First-principles data

formula; theory; remark; inverse interfacial capacitance density in the optical limit [m²/F]; additional equivalent oxide thickness (EOT) with clamped ions [angstrom]
trigonal Ca(OH)2 (0001) grown on fcc Pt (111), which rearranged; r2SCAN+rVV10; "an idealized interface; this method failed its lab check"; -1.0; -0.3